Simulation summary

[PET-OMAD-S (machine-learned potential)] TaNb₃Au₆ [Amm2]: volume of the unit cell = 338.9 Å³, number of formula units Z = 2
[DFT-PBEsol] W₂Cr₅N₇ [P-6m2]: volume of the unit cell (Z = 1) = 120.0 Å³
[r²SCAN+U] NbV3O10 [P4/n]: volume of the unit cell (28 atoms) = 357.3 Å³, volume per atom = 12.76 Å³
[PET-MAD-S 1.6 (machine-learned potential)] CaZn₂ [Imma]: volume of the unit cell = 246.5 Å³, number of atoms in the cell = 12, volume per atom = 20.55 Å³
[revTPSS] FeCo₃Al₂ [P-3m1]: volume of the unit cell (6 atoms) = 67.02 Å³, volume per atom = 11.17 Å³
[hybrid DFT (HSE06)] KBaSrO6At [F-43m]: volume of the unit cell = 667.2 Å³, number of atoms in the cell = 40
[r²SCAN+U] ZrVO₄ [C2/m]: volume of the unit cell (24 atoms) = 315.4 Å³
[DFT (r2SCAN)] Ta₂GaB [Cm]: volume of the unit cell (8 atoms) = 119.0 Å³
[DFT (r2SCAN)] BaAcAgO₃ [Imm2]: volume of the unit cell (12 atoms) = 242.4 Å³, volume per atom = 20.20 Å³
[DFT (r2SCAN)] Cu₂CoSiO₅ [C2/m]: volume of the unit cell (36 atoms) = 404.9 Å³
[DFT (r2SCAN)] V₃Ni₁₂Rh₈B₆ [Fm-3m]: volume of the unit cell (116 atoms) = 1245 Å³
[DFT (r2SCAN)] AlCrS3 [Pnma]: volume of the unit cell (20 atoms) = 412.6 Å³
[PET-OMat-S (machine-learned potential)] HfTi₂NiSi₄ [Pm]: volume of the unit cell (Z = 1) = 118.5 Å³
[PET-MAD-S 1.6 (machine-learned potential)] ZnGaSbTe [R3m]: volume of the unit cell (hexagonal axes, Z = 3) = 346.8 Å³
[DFT-PBEsol] Rh₃NiAl₂ [P4/mmm]: volume of the unit cell = 77.08 Å³, number of formula units Z = 1
[DFT (r2SCAN)] MgCoRh₂ [Fm-3m]: volume of the unit cell = 220.3 Å³, number of formula units Z = 4